DFT results

We ran HSE06 on Ca6MnN5 in P63/mcm and found that its calculated least direct gap is 2.38 eV. When MoNiW2 in P4/mmm, tetragonal is calculated with GGA-PBEsol, the lowest optical phonon at the zone centre (negative if imaginary) is 142.9 cm⁻¹, the resistivity from phonons at 300 K (in the basal plane) is 13.60 μΩ cm, the resistivity from phonons at 300 K (along c) is 14.66 μΩ cm, the electron-phonon coupling constant λ is 0.633 and the electrons' mean free path at 300 K is 4.713 nm. We ran LDA on Cu3V in P6_3/mmc, hexagonal and found that its density of states within about 0.2 eV of the Fermi level is 0.929 states/eV per atom and its largest spin moment on one atom is 1.806 μB. We ran HSE06 on N on S's site in KAg5S3 in P-62c (site 6h at 0.45 0.22 0.25) and found that its transition level above valence band (+1/0) is 0.21 eV, its transition level below conduction band (+1/0) is 1.00 eV, its transition level above valence band (0/-1) is 1.01 eV and its transition level below conduction band (0/-1) is 0.20 eV.